Simulation summary

With r2SCAN+U, we obtain for Cs3FeO4 [Cmm2, No. 35] a density of 2.33 g cm⁻³ and a decomposition energy ΔE_d (compound minus competing phases) of 117 meV per atom. With r2SCAN, we obtain for TiV2Ru5Ge2 [R-3m, No. 166] a density of 9.83 g cm⁻³, an E_coh of 5.86 eV atom⁻¹ and an electronic density of states at the Fermi level N(E_F) of 0.471 per eV per atom. With r2SCAN+rVV10, we obtain for CsTaSeF4 [Ama2, No. 40] a density of 4.89 g cm⁻³, a decomposition energy ΔE_d (compound minus competing phases) of 96 meV per atom and an E_coh of 5.09 eV atom⁻¹. Calculations on Li3Ge [Fm-3m, No. 225] with r2SCAN yield a density of 2.60 g cm⁻³, a decomposition energy ΔE_d (compound minus competing phases) of 31 meV per atom, an E_coh of 2.50 eV atom⁻¹ and an electronic density of states at the Fermi level N(E_F) of 0.32 per eV per atom. With r2SCAN+rVV10, we obtain for NbSeCl [R3m, No. 160] a density of 5.49 g cm⁻³, a decomposition energy ΔE_d (compound minus competing phases) of 16 meV per atom and an E_coh of 4.92 eV atom⁻¹. With r2SCAN+rVV10, we obtain for Lu6SbTe5 [P-3m1, No. 164] a density of 9.26 g cm⁻³, a decomposition energy ΔE_d (compound minus competing phases) of 45 meV per atom, an E_coh of 4.85 eV atom⁻¹ and an electronic density of states at the Fermi level N(E_F) of 0.46 per eV per atom. Calculations on MnBe4Al [F-43m, No. 216] with r2SCAN yield a density of 3.41 g cm⁻³, a decomposition energy ΔE_d (compound minus competing phases) of -46 meV per atom and an electronic density of states at the Fermi level N(E_F) of 0.35 per eV per atom. With r2SCAN+rVV10, we obtain for CdSbSe [R-3m, No. 166] a density of 5.76 g cm⁻³, a decomposition energy ΔE_d (compound minus competing phases) of 112 meV per atom and an E_coh of 2.65 eV atom⁻¹. With r2SCAN+rVV10, we obtain for Ir2Pt2Be5 [I4/mmm, No. 139] a density of 14.18 g cm⁻³, a decomposition energy ΔE_d (compound minus competing phases) of 1 meV per atom, an E_coh of 5.90 eV atom⁻¹ and an electronic density of states at the Fermi level N(E_F) of 0.19 per eV per atom. With r2SCAN, we obtain for Ti3VNi3 [P-6m2, No. 187] a density of 6.60 g cm⁻³, a decomposition energy ΔE_d (compound minus competing phases) of 77 meV per atom, an E_coh of 4.94 eV atom⁻¹ and an electronic density of states at the Fermi level N(E_F) of 0.83 per eV per atom. With r2SCAN+rVV10, we obtain for Ti3HgB2F2 [P3m1, No. 156] a density of 6.79 g cm⁻³, an E_coh of 5.34 eV atom⁻¹ and an electronic density of states at the Fermi level N(E_F) of 0.196 per eV per atom. With r2SCAN, we obtain for KIrBr2F4 [C2/c, No. 15] a density of 4.60 g cm⁻³, a decomposition energy ΔE_d (compound minus competing phases) of 55 meV per atom and an E_coh of 3.41 eV atom⁻¹. With r2SCAN, we obtain for Pt5ZnP [P4/mmm, No. 123] a density of 16.96 g cm⁻³, a decomposition energy ΔE_d (compound minus competing phases) of -44 meV per atom, an E_coh of 5.22 eV atom⁻¹ and an electronic density of states at the Fermi level N(E_F) of 0.40 per eV per atom. With r2SCAN+rVV10, we obtain for NaRuP3 [P213, No. 198] a density of 4.00 g cm⁻³, a decomposition energy ΔE_d (compound minus competing phases) of 193 meV per atom and an E_coh of 4.12 eV atom⁻¹. Calculations on Lu6(BO3)4(CO3)2(C2O4) [P21/c, No. 14] with r2SCAN yield a density of 5.58 g cm⁻³ and an E_coh of 6.78 eV atom⁻¹. With r2SCAN+rVV10, we obtain for CuTeCl [P4122, No. 91] a density of 4.94 g cm⁻³ and an E_coh of 3.08 eV atom⁻¹. With r2SCAN, we obtain for LiH3F4 [Cmc21] a density of 1.24 g cm⁻³ and an E_coh of 3.54 eV atom⁻¹. With r2SCAN, we obtain for MnVSe2 [R-3m, No. 166] a density of 5.65 g cm⁻³, a decomposition energy ΔE_d (compound minus competing phases) of 68 meV per atom and an E_coh of 4.17 eV atom⁻¹. With r2SCAN+D4, we obtain for (P2I4)(NH3) [P1, No. 1] a density of 3.57 g cm⁻³ and a decomposition energy ΔE_d (compound minus competing phases) of 108 meV per atom. Calculations on CoIrBe2 [Fm-3m, No. 225] with r2SCAN yield a density of 11.33 g cm⁻³ and an E_coh of 5.28 eV atom⁻¹. Calculations on HfZr3OBr4 [R3m, No. 160] with r2SCAN+rVV10 yield a density of 6.33 g cm⁻³, a decomposition energy ΔE_d (compound minus competing phases) of 23 meV per atom, an E_coh of 5.37 eV atom⁻¹ and an electronic density of states at the Fermi level N(E_F) of 0.12 per eV per atom. Calculations on CoWCl5 [Cmme, No. 67] with r2SCAN+U+rVV10 yield a density of 3.83 g cm⁻³ and a decomposition energy ΔE_d (compound minus competing phases) of 77 meV per atom. With PBE, we obtain for MoS2 [F-43m, No. 216] a density of 4.80 g cm⁻³, a decomposition energy ΔE_d (compound minus competing phases) of 265 meV per atom, an E_coh of 4.77 eV atom⁻¹ and an electronic density of states at the Fermi level N(E_F) of 0.70 per eV per atom. As measured, MoS2 (P63/mmc) has a cohesive energy of 5.18 eV per atom. As measured, MoS2 (hexagonal, molybdenite, P63/mmc) has a density of 5.06 g/cm³ (288 K). Calculations on TlAuTe [Pmma, No. 51] with rev-vdW-DF2 yield a density of 9.52 g cm⁻³, a decomposition energy ΔE_d (compound minus competing phases) of 1 meV per atom and an electronic density of states at the Fermi level N(E_F) of 0.08 per eV per atom. Calculations on Sn2TeS6 [P-31m, No. 162] with r2SCAN+rVV10 yield a density of 4.32 g cm⁻³, a decomposition energy ΔE_d (compound minus competing phases) of 38 meV per atom and an E_coh of 3.41 eV atom⁻¹. Calculations on antiperovskite Sr3SbN [Pm-3m, No. 221] with r2SCAN+rVV10 yield a density of 4.81 g cm⁻³, a decomposition energy ΔE_d (compound minus competing phases) of -105 meV per atom and an E_coh of 3.85 eV atom⁻¹. Calculations on rocksalt ZrH [Fm-3m, No. 225] with r2SCAN yield a density of 6.33 g cm⁻³, a decomposition energy ΔE_d (compound minus competing phases) of 126 meV per atom, an E_coh of 4.37 eV atom⁻¹ and an electronic density of states at the Fermi level N(E_F) of 0.78 per eV per atom. Calculations on Mn3(NH3)S3 [P21/m, No. 11] with r2SCAN+rVV10 yield a density of 3.47 g cm⁻³ and an E_coh of 3.91 eV atom⁻¹. With r2SCAN, we obtain for NaNbSe2 [P-6m2, No. 187] a density of 5.53 g cm⁻³ and an E_coh of 4.32 eV atom⁻¹. Calculations on MnCrB2O5 [P-1, No. 2] with r2SCAN+U+rVV10 yield a density of 3.67 g cm⁻³ and a decomposition energy ΔE_d (compound minus competing phases) of 61 meV per atom. Calculations on Pb2TiReO6 [P-1, No. 2] with r2SCAN yield a density of 9.91 g cm⁻³, a decomposition energy ΔE_d (compound minus competing phases) of 56 meV per atom and an E_coh of 5.45 eV atom⁻¹. Calculations on HfOF [I41md, No. 109] with r2SCAN yield a density of 8.90 g cm⁻³, a decomposition energy ΔE_d (compound minus competing phases) of 570 meV per atom, an E_coh of 6.40 eV atom⁻¹ and an electronic density of states at the Fermi level N(E_F) of 0.31 per eV per atom.